Task: estimate the B3PW91 result for MgZn3S2Se2 (Fmm2).
Answer: theoretical minimum direct band gap 3.271 eV

Task: estimate the hybrid DFT (HSE06) result for Ca3PIBr2 (P4/mmm).
Answer: theoretical minimum direct band gap 2.287 eV, harmonic mean of the directional hole effective masses 0.419 m₀, Voigt–Reuss–Hill shear modulus 23.75 GPa, Young's modulus (Voigt–Reuss–Hill average) 58.47 GPa, elastic stiffness constant C11 79.94 GPa and elastic stiffness constant C12 10.90 GPa

Q: What does DFT-PBEsol give for the (1 1 0) surface plane of Sr4CaO5 (I4/m) (5.6 Å thick layer)?
A: The theoretical minimum direct band gap is 2.066 eV.

Task: estimate the hybrid DFT (HSE06) result for Sn4Ge10SiC (P1).
Answer: theoretical minimum direct band gap 0.205 eV

Q: What does r2SCAN+D4 give for C5H5ClIN (P21/m)?
A: The theoretical minimum direct band gap is 2.382 eV.

Task: estimate the DD-PBE0+SOC result for Au2CdSiS4 (Pmn21).
Answer: theoretical minimum direct band gap 2.656 eV

Q: What does revM06 give for La2GeMoO8 (I-4) (+0.8% biaxial strain in the (001) plane)?
A: The theoretical minimum direct band gap is 6.177 eV.

Task: estimate the GW (G0W0 from r2SCAN) result for Rb2Na2HfTe4 (C222).
Answer: theoretical minimum direct band gap 3.631 eV

Task: estimate the DFT (r2SCAN) result for ScAlN2 (P3m1) (-0.75% [11-20] uniaxial strain).
Answer: theoretical minimum direct band gap 3.527 eV

Q: What does DD-RSH-CAM give for BaPbTi2O6 (Pmm2)?
A: The theoretical minimum direct band gap is 4.427 eV.

Task: estimate the DFT (LDA) result for Sr2PbS4 (P21/m).
Answer: theoretical minimum direct band gap 0.691 eV

Q: What does DFT (LDA) give for CaCd2Zn2S5 (R3m)?
A: The theoretical minimum direct band gap is 1.159 eV.

Task: estimate the hybrid DFT (HSE06) result for Cs2HfBr6 (Fm-3m) (on the lattice of Cs2HfI6).
Answer: theoretical minimum direct band gap 4.646 eV

Task: estimate the hybrid DFT (HSE06) result for MgCd3Zn3S7 (R3m) (keeping the MgCd3Zn3Se7 lattice).
Answer: theoretical minimum direct band gap 2.178 eV

Q: What does hybrid DFT (HSE06) give for AuInS2 (R-3m) (+2% uniaxial strain along [0001])?
A: The theoretical minimum direct band gap is 1.843 eV.

Task: estimate the vdW-DF3-opt1 result for Li2MgBr4 (Cmmm) (+2.25% shear strain between [100] and [001]).
Answer: theoretical minimum direct band gap 4.515 eV